Li4GeO4(221) surface (No. 63), outermost layer half a layer of Li, subsurface Li, 2 O (out of LiO2), Li (out of LiO2), O, Li, GeO, half a layer of Li and GeO, from the bulk band edges; DFT (r2SCAN); conduction band minimum below the vacuum level -0.04 eV